Computed values

zinc titanium oxide Zn2Ti3O8 in No. 186
functional: G0W0 with the Bethe-Salpeter equation (from r²SCAN)
remark: estimated for the indirect exciton, with the direct one at 3.85 eV
calculated optical gap by G0W0 and the Bethe-Salpeter equation: 3.77 eV

sulfoapatite Ba10O24P6S
functional: G0W0 with the Bethe-Salpeter equation (from r²SCAN)
calculated optical gap by G0W0 and the Bethe-Salpeter equation: 3.99 eV
energy of the lowest direct exciton by G0W0 and the Bethe-Salpeter equation: 3.99 eV
calculated binding energy of the exciton that the optical gap counts: 1.24 eV